| crystal | space group | system | functional | remark | result |
|---|---|---|---|---|---|
| Bi2Sb2Te3 | R-3m | random alloy | r2SCAN+rVV10 | - | average first-neighbour Bi–Bi interatomic distance 3.06 Å; mean nearest-neighbour Bi–Sb distance 2.99 Å; mean nearest-neighbour Bi–Te distance 3.15 Å; average first-neighbour Sb–Sb interatomic distance 2.90 Å; mean nearest-neighbour Sb–Te distance 3.10 Å |
| IrCuGa3 | C2/m | - | r2SCAN meta-GGA | - | density of states at the Fermi energy 0.24 per eV per atom |
| YPdAuIn (110) surface | No. 216 | d_slab = 4.8 Å | r2SCAN meta-GGA | - | work function 3.59 eV |
| Sc3WO | No. 221 | - | DFT-LDA | - | lowest optical-branch frequency at the BZ center (negative for an imaginary mode) 119.7 cm^-1 |
| CuV3(PO4)6 | R3 | - | r2SCAN meta-GGA | - | c-axis hole mass m_h,c 7.6 m_e |
| KLi3PbO4 | No. 2 | - | r2SCAN meta-GGA | - | electron polaron coupling constant α 2.01; electron polaron binding energy 121 meV; conduction-band polaron mass 0.78 m_e; effective LO phonon energy ħω_LO 59 meV |
| CrIrP | No. 62 | - | r2SCAN meta-GGA | - | max. atomic-sphere spin moment m_s 3.15 μB; E(best non-AM order) − E(best AM order) -74 meV per magnetic atom |
| Rb4PaU3S8 | R-3m | - | r2SCAN+rVV10 | - | Pa-site μ_spin magnitude (incl. SOC) 1.05 μB; U-site μ_spin magnitude (incl. SOC) 2.38 μB |
| amorphous Ge35Sb31Se25S9 | - | - | r2SCAN+rVV10 | a learned potential made the glass; its conductivities tend to be high | Cahill–Pohl κ_min at room temperature 0.36 W/mK; glass-limit thermal conductivity from Cahill's formula for T ≫ Θ_D 0.36 W/mK; longitudinal acoustic (LA) sound velocity v_LA 2.84 km/s; shear sound velocity 1.59 km/s |
| Sr2BiV3O11 | No. 2 | F incorporated on the O sublattice, most favourable growth environment for this defect, position 2i, (x, y, z) = (0.08, 0.26, 0.97) | r2SCAN with HSE06 band edges | - | formation energy (E_F = E_g/2) 0.26 eV |
| AgSr2LaSe4 | No. 10 | lattice fixed to that of NaSr2LaSe4 | r2SCAN meta-GGA | - | lowest optical-branch frequency at the BZ center (negative for an imaginary mode) -34.68 cm^-1; mean clamped-ion dielectric constant 5.824; mean long-wavelength refractive index 2.413 |
| Cs2CeGdS4 | No. 164 | - | r2SCAN+rVV10 | - | in-plane (ab) electron effective mass 0.65 m_e; c-axis electron effective mass 0.63 m_e |